Crystal, Symmetry, Functional, Result
HoFe3Cu2, P6/mmm, MACE-MPA-0 (machine-learned potential), cell volume V (Z = 1) 88.90 Å³
rhombohedral GaIn3SSe3, R3m, PET-OMat-S+D3(BJ) (machine-learned potential), "unit cell volume (hexagonal axes, 24 atoms) 656.1 Å³"